First-principles data

Formula	Symmetry	Method	Result
CsTl2CuBr5	I4/mcm	r2SCAN+rVV10	unit-cell volume (Z = 4) 1138 Å³; volume per atom 31.62 Å³
Yb2ZnS2O14Te2	P-1, No. 2	r2SCAN	unit cell volume (Z = 1) 299.5 Å³
Re2LaSi2	I4/mmm, No. 139	r2SCAN	conventional cell volume 182.9 Å³; number of atoms in the cell 10
Ag2Mg3Ca	P6/mmm, No. 191	r2SCAN	unit cell volume (Z = 1) 137.3 Å³
ZrTiO4	P2/c	r2SCAN+rVV10	volume of the unit cell 153.4 Å³; number of atoms in the cell 12
Al2ZnMo	I-4m2, No. 119	optPBE-vdW	cell volume V 119.6 Å³; number of atoms in the cell 8; volume per atom 14.95 Å³
CuPt4PdFe2	P4mm, No. 99	r2SCAN	unit cell volume (Z = 1) 112.8 Å³
Co2Mo	Immm, No. 71	PBEsol	volume of the unit cell 70.30 Å³; number of atoms in the cell 6